La2MoO6 in #142; r2SCAN meta-GGA; electron DOS mass mde: 4.6 m_0; effective density of states in the conduction band at 300 K: 2.5e+20 per cm³; gap to the next-higher conduction band: 0.00 eV; effective hole mass: 2.8 m_0; hole DOS mass mdh: 8.8 m_0; effective DOS Nv (T = 300 K): 6.6e+20 per cm³
Sm2SCl4 in C2/c; r2SCAN meta-GGA; energy spacing of the two uppermost valence bands: 0.00 eV
luzonite-type In0.25Ga0.75As; r²SCAN+rVV10; shear elastic modulus: 41.0 GPa; Young's modulus E: 103 GPa; transverse contraction ratio: 0.26; density: 5.43 g/cc; B: 70.2 GPa; elastic anisotropy index Aᵁ: 0.47
beta-manganous sulfide in #216; optB88-vdW; site-resolved spin magnetic moment of Mn: 3.81 μB; vs measured: ordered moment 5 μB (β, for Mn, 4.7 K)